Computed values

Pm₃SnSe₂ (Immm, No. 71) by PBEsol, harmonic → PBEsol ⟨F⟩ of Sn 127 N/m
DyPdSn (Pnma, No. 62) by PBEsol, harmonic → PBEsol ⟨F⟩ of Sn 143 N/m